At the LAK level, cubic silicon (space group Ia-3) shows a cell volume V of 298.7 Å³ and a number of atoms in the cell of 16. At the DFT-r2SCAN level, cubic RbCsO (space group F-43m) shows a volume of the unit cell (48 atoms) of 1611 Å³ and a volume per atom of 33.57 Å³. At the LAK level, face-centered cubic palladium shows a unit cell volume (4 atoms) of 65.45 Å³ and a volume per atom of 16.36 Å³. At the DFT-r2SCAN level, tetragonal Pd<sub>4</sub>Mo<sub>4</sub>WV<sub>7</sub> (space group I4mm) shows a unit cell volume of 461.7 Å³ and a number of formula units Z of 2. At the DFT-PBEsol level, monoclinic ordered ScAgHf<sub>0.5</sub>Zr<sub>0.5</sub>S<sub>4</sub> (space group C2/m) shows a unit cell volume of 593.4 Å³, a number of atoms in the cell of 28 and a volume per atom of 21.19 Å³. At the PET-OMAD-S (machine-learned potential) level, tetragonal CdHg<sub>4</sub>S<sub>5</sub> (space group I-4m2) shows a unit cell volume of 504.0 Å³ and a number of formula units Z of 2. According to SevenNet-0 (machine-learned potential), NbW (space group Cmmm) has a unit cell volume (Z = 2) of 68.54 Å³. At the HSE12s level, rhombohedral ordered PbS<sub>0.2</sub>Se<sub>0.4</sub>Te<sub>0.4</sub> (space group R3m) shows a unit cell volume (hexagonal axes, 30 atoms) of 920.0 Å³. At the r2SCAN+rVV10 level, triclinic ordered NaIn<sub>0.4</sub>Ga<sub>0.6</sub>O<sub>2</sub> (space group P-1) shows a volume of the unit cell (20 atoms) of 219.2 Å³. At the PET-OMat-S (machine-learned potential) level, tetragonal Pt<sub>6</sub>TiLi (space group P4/mmm) shows a unit-cell volume of 119.3 Å³, a number of atoms in the cell of 8 and a volume per atom of 14.91 Å³. According to DFT-PBEsol, monoclinic Sn<sub>2</sub>Be<sub>2</sub>P<sub>3</sub>As (space group C2) has a unit-cell volume of 321.3 Å³ and a number of formula units Z of 2. At the MACE-MPA-0 (machine-learned potential) level, cubic Eu<sub>3</sub>SrO<sub>4</sub> (space group Pm-3m) shows a unit cell volume of 134.2 Å³ and a number of atoms in the cell of 8. According to PET-OMat-S (machine-learned potential), orthorhombic Al<sub>2</sub>PtRu<sub>2</sub>Ti (space group Cmmm) has a volume of the conventional unit cell (Z = 2) of 170.3 Å³. At the DFT-r2SCAN level, Y4Mg3Co (space group P4/mmm) shows a unit-cell volume of 205.7 Å³ and a number of atoms in the cell of 8. According to MACE-MPA-0+D3(BJ) (machine-learned potential), rhombohedral HfAl<sub>2</sub>SrO<sub>6</sub> (space group R32) has a cell volume V (hexagonal axes, Z = 3) of 308.3 Å³ and a volume per atom of 10.28 Å³. At the r2SCAN+rVV10 level, tetragonal In<sub>2</sub>CuLiTe<sub>4</sub> (space group I-4) shows a unit cell volume (16 atoms) of 497.1 Å³. At the DFT-PBEsol level, cubic VInSr<sub>2</sub>O<sub>6</sub> (space group Fm-3m) shows a cell volume V (Z = 4) of 502.4 Å³. At the MACE-MPA-0 (machine-learned potential) level, rhombohedral Al<sub>4</sub>PAsSb<sub>2</sub> (space group R3m) shows a unit cell volume (hexagonal axes) of 612.4 Å³ and a number of formula units Z of 3. At the RPBE level, monoclinic WTiZnO<sub>6</sub> (space group Cm) shows a unit cell volume of 226.4 Å³, a number of atoms in the cell of 18 and a volume per atom of 12.58 Å³. According to PET-OMat-S (machine-learned potential), Nb5C2N3 (space group C2/m) has a conventional cell volume (Z = 2) of 225.5 Å³ and a volume per atom of 11.28 Å³. At the Stillinger-Weber (force field) level, CdHgTe2 (space group P3m1) shows a unit cell volume of 270.7 Å³, a number of formula units Z of 2 and a volume per atom of 33.84 Å³. At the DFT (LDA) level, trigonal Al<sub>2</sub>GaAsSb<sub>2</sub> (space group P3m1) shows a cell volume V (6 atoms) of 156.7 Å³ and a volume per atom of 26.12 Å³. At the r2SCAN+U level, Mg4MnV3(PO4)4(OH)F3 (space group P1) shows a unit cell volume of 403.3 Å³, a number of atoms in the cell of 33 and a volume per atom of 12.22 Å³. At the DFT-r2SCAN level, orthorhombic KRbO (space group Pnma) shows a unit cell volume (Z = 4) of 273.1 Å³ and a volume per atom of 22.76 Å³. At the MACE-MPA-0+D3(BJ) (machine-learned potential) level, Sb2SeTe2 (space group Pm) shows a volume of the unit cell of 297.6 Å³ and a number of formula units Z of 2. At the DFT-PBE level, SrScFeMnO6 (space group R3) shows a cell volume (hexagonal axes) of 342.1 Å³ and a number of formula units Z of 3. At the DFT (LDA) level, hexagonal PdC<sub>6</sub> (space group P6/mmm) shows a cell volume V (Z = 1) of 64.11 Å³ and a volume per atom of 9.159 Å³. At the DFT-PBEsol level, CsK3Au2Bi2 (space group Pm) shows a unit cell volume of 291.3 Å³ and a number of formula units Z of 1. At the DFT-r2SCAN level, rhombohedral WNb<sub>6</sub> (space group R-3) shows a unit cell volume (hexagonal axes, Z = 3) of 369.9 Å³. According to r2SCAN+rVV10, monoclinic La<sub>6</sub>SbAs<sub>2</sub>Se<sub>3</sub> (space group C2/m) has a unit cell volume (Z = 2) of 712.3 Å³. According to PET-MAD-S 1.6 (machine-learned potential), trigonal CdAgNaSe<sub>2</sub> (space group P3m1) has a conventional cell volume (5 atoms) of 120.6 Å³. At the LAK level, trigonal Mg<sub>2</sub>BaP<sub>2</sub> (space group P-3m1) shows a volume of the conventional unit cell (5 atoms) of 126.8 Å³.